{"compound": "RuTa2Ti2", "space_group": "I4/mmm", "method": "DFT-PBEsol", "lowest zone-center optical phonon frequency (negative if imaginary) [1/cm]": 98.50}
{"compound": "Mg2BrCl3", "space_group": "R-3m", "method": "r2SCAN+rVV10", "me* in the ab plane [m₀]": 0.35, "c-axis electron effective mass [m₀]": 0.41}
{"compound": "Hf4CrC2N3", "space_group": "I4mm", "method": "DFT-PBEsol", "remark": "not the ground state", "E_form [eV atom⁻¹]": -1.25}
{"compound": "Al16Fe7Ti6", "space_group": "Fm-3m", "method": "DFT-r2SCAN", "magnetization [T]": 0.094, "spin polarisation P(EF) [%]": 4}
{"compound": "C5Nb5Zr", "space_group": "C2/m", "method": "DFT-r2SCAN", "DOS at the Fermi level [per eV per atom]": 0.33}
{"compound": "F2NaNbO2", "space_group": "P21/c", "system": "CB electrons", "method": "r2SCAN with spin–orbit coupling", "S at carrier concentration 1e+18 cm⁻³ and T = 300 K [μV/K]": -745, "S at carrier concentration 1e+19 cm⁻³ and T = 300 K [μV/K]": -546, "S at carrier concentration 1e+20 cm⁻³ and T = 300 K [μV/K]": -348, "S at carrier concentration 1e+21 cm⁻³ and T = 300 K [μV/K]": -145}
{"compound": "HfO4Sn", "space_group": "Cmmm", "method": "HSEsol", "calculated band gap Eg [eV]": 4.20}
{"compound": "KBiP2Se6", "space_group": "P21", "method": "r2SCAN+rVV10 and r2SCAN", "remark": "signs depend on the cell's orientation", "piezoelectric strain coefficient d34 [pC/N]": -4.5, "piezoelectric strain coefficient d36 [pC/N]": -12.6}